First-principles data

CuCrGeS<sub>4</sub> (Imma) by r²SCAN -> C44 68.4 GPa, C55 62.9 GPa, C66 35.7 GPa
ordered Cd<sub>0.25</sub>Zn<sub>0.75</sub>S<sub>0.75</sub>Se<sub>0.25</sub>(010) slab (Cm), 7.8 Å thick layer by HSE06 -> surface energy σ 0.35 J m-2